Calculated properties

Compound  Symmetry  Case  Theory  Remark  Result
monoclinic SiO2  Cc  O vacancy defect, Wyckoff site 4a, (x, y, z) = (0.44, 0.44, 0.02), atomic chemical potentials minimizing the defect formation energy  r²SCAN with HSE06 band edges  further charges may be stable; From another starting structure this defect rearranged the whole cell, so a lower form exists, its energies are upper limits, and its levels may be wrong  formation energy with Fermi level in mid gap 0.96 eV
rhombohedral V3MoO6  R3  double counting: fixed, bands: pbesol, kelvin: 600  PBEsol+DMFT at 600 K with a fixed double counting  -  magnetic ions' share of the states at the poorer edge of the gap by DMFT, taken as 0 if there is no gap or a wide band sets it 0.00 %
orthorhombic Y6ScIn5  Immm  -  r2SCAN  -  shear modulus 27.5 GPa; Young's modulus 71.5 GPa; Poisson ratio 0.30; density 5.92 g/cm³; hydrostatic bulk modulus 59.5 GPa; universal anisotropy index 3.1
hexagonal TaNbSi4  P6_422  -  r2SCAN  -  bulk modulus 190 GPa
monoclinic Cu(NO3)2  P2_1/c  -  r²SCAN+rVV10  -  barrier to sliding 4.62 meV/Å²; barrier to sliding, at the harder gap if there are two 4.62 meV/Å²
monoclinic K3Cm(PO4)2  P2_1/m  -  r²SCAN shifted to the HSE06 gap  -  refractive index at 589 nm (at 20° from a) 1.64; refractive index at 589 nm (along b) 1.64; refractive index at 589 nm (at 20° from c) 1.65
tetragonal Ca2ZrS2Se2  I4/mmm  at p = 3 GPa  PET-MAD-S 1.6 (machine-learned potential)  -  volume 24.8 Å³/atom
orthorhombic Zr  Ibam  -  r2SCAN  -  mean Bader charge (Zr) 0.00 e